DFT results

PtCo3Ni [Cm] was studied in GGA-PBEsol, where its density of states within about 0.4 eV of the Fermi energy equals 1.131 states/eV per atom, its spin polarization P close to the Fermi level equals -64.29 %, its G_H equals 116.3 GPa, its E_VRH equals 301.1 GPa, its highest spin moment of any atom equals 1.782 μB and its Hill-averaged Poisson ratio equals 0.294.
triclinic C₁₆H₁₄O₅ [P1̄] was studied in r2SCAN+rVV10, where its cell volume per atom equals 9 Å³ per atom.
Within r²SCAN, monoclinic RhPdSe₄ [P2/m] is found to have a ħω_p of 3.7 eV, a Fermi-surface rms of the electron group velocity of 0.65 ×10⁶ m/s, an ω_log of 13 meV, an α²F(ω)/ω-weighted RMS phonon energy of 17 meV, an electron-phonon coupling constant λ times mean square phonon energy of 77 meV² and a λ-weighted median phonon energy of 14 meV.
Within r²SCAN, tetragonal SnMnSr [P4/nmm] (temp. 600 K) is found to have a third-order anharmonic force in classically sampled thermal configurations as a percent of the harmonic force of 28, a 4ph percentage of the scattering rate of heat-carrying modes of 14 and a percentage of lattice thermal conductivity from wave-like tunnelling of 5.
Within r2SCAN+rVV10, Sc2V3Sb4 [P-1] is found to have a cell volume per atom of 22 Å³ per atom.
rhombohedral Mg₈Ca₃Ba [R3m] was studied in r²SCAN, where its Ba 5p PDOS per atom integrated over occupied states equals 6.0 and its occupied Ba 5p band center relative to the Fermi level equals -13.90 eV.
Within r²SCAN, tetragonal Zn₄Ag₈Sr [I4/mmm] (remark: metallic, and in good metals electrons carry most of the heat) is found to have a Pugh ratio (K/G) of 3.43, a longitudinal speed of sound of 3.71 km s⁻¹, a shear-wave speed c_s of 1.70 km s⁻¹, an average speed of sound of 1.91 km s⁻¹, a Debye temperature θ_D of 218 K and a κ_min of 0.58 W/mK.
Within rSCAN, MgNiZn [Imma] (remark: doubtful: it includes the strain energy of another functional's geometry) is found to have a ΔH_f of -0.3 eV per atom.
monoclinic Be₂La₂O₅ [C2/c] was studied in r²SCAN, where its density of states effective mass for electrons equals 4.1 m0, its effective density of states in the conduction band at 300 K equals 2e+20 per cm³, its energy separation to the next conduction band equals 0.22 eV, its m_h* equals 1.6 m0, its m*_DOS,h equals 2.3 m0 and its effective density of states at the valence band edge at 300 K equals 8.7e+19 per cm³.
Within r²SCAN, Mg2Pd4Sn3 [C2/m] is found to have an ε_2 at 3 eV excluding the intraband (Drude) term of 7.8 and an ε_2 at 5 eV excluding the intraband (Drude) term of 6.9.
cubic Pd₁₂YB₄ [Im3̄] was studied in r²SCAN, where its 450 nm reflectance equals 37 %, its 550 nm reflectance equals 53 %, its 633 nm reflectance equals 60 % and its 650 nm reflectance equals 59 %.
Within r²SCAN, tetragonal InSc₃N₄ [P4/nmm] is found to have a calculated density of 5.43 g/cm³, an energy relative to competing phases of 52 meV/atom and an atomization energy per atom of 5.81 eV per atom.
Within HSE06 with spin–orbit coupling, n-type carriers in trigonal ZnLa₆Ge₂S₁₄ [P3] is found to have a peak relaxation-time-normalized power factor at 300 K of 6.8 ×10¹⁰ W/(m K² s) and a peak relaxation-time-normalized power factor at 600 K of 13 ×10¹⁰ W/(m K² s).
Within r²SCAN, monoclinic Ga₄In₂Ca₃ [C2/m] is found to have an ε_2 at 3 eV excluding the intraband (Drude) term of 16 and an ε_2 at 5 eV excluding the intraband (Drude) term of 5.1.
triclinic C₁₄H₁₆CdN₁₀O₈ [P1̄] was studied in r2SCAN+rVV10, where its first-neighbor distance r(Cd–O) equals 2.30 angstrom.
Within r2SCAN+rVV10 and r2SCAN, tetragonal La₂SrSe₄ [I4̄2d] is found to have a maximum longitudinal piezoelectric modulus e of 0.31 C m⁻², a maximum longitudinal piezoelectric strain constant of 5.4 pC/N, a maximum shear piezoelectric coefficient d of 9.7 pC/N, a magnitude of the hydrostatic piezoelectric strain constant of 0.0 pC/N, a largest longitudinal piezoelectric voltage constant of 32.1 mV m/N and a largest squared electromechanical coupling coefficient for thickness vibration of 0.6 %.
Within r²SCAN, tetragonal Au₂RhSc [I4̄m2] is found to have a density of states at the Fermi level with spin-orbit coupling of 0.41 per eV per atom.
RaEu2NiO5 [Immm] was studied in r2SCAN+U (remark: One compound that might be among its lowest competing phases, Ra3Eu4O9 (structure by analogy, space group R3, with 16 atoms in its primitive cell), went uncalculated, so the energy above the hull may be too low), where its hull distance equals 0.0 meV/atom.
trigonal ZnAu₂LaGe₂ [P3̄m1] was studied in GGA-PBEsol, where its lowest zone-center optical phonon frequency (negative if imaginary) equals 48.19 1/cm.
A Sn_Al center (site 2 of 2) in rhombohedral GaAl₂ScO₆ [R3] (1 out of 8) was studied in r²SCAN, where its ΔE_sub equals 6.4 eV.
Within HSE, tetragonal AlInTl₂P₄ [I4̄] is found to have a theoretical E_g^dir of 1.05 eV and a theoretical E_gap with SO coupling of 1.01 eV.
monoclinic Cd₈Cu₁₆GeSi₈Te₇S₂₄ [Cm] was studied in r2SCANh, where its magnetization M equals 0.0 μB per atom.
Within r2SCAN with HSE06 band edges, interstitial H in AgCu2PS4 [Pmn21] (in the growth that favours it most) is found to have a formation energy with the Fermi level at midgap of 1.85 eV.
Within r²SCAN, orthorhombic Ca₂GeN [Cmcm] is found to have a bare conduction-electron plasma energy E_p of 4.02 eV, a smallest eigenvalue of the unscreened plasma frequency tensor of 0.54 eV, a lowest plasmon energy ħω_pl of 2.69 eV, a width of the transparency window above the plasmon of 0.00 eV, a solar absorptance of an opaque sample of 50 % and a visible light transmission (VLT) through a 10 nm film of 46 %.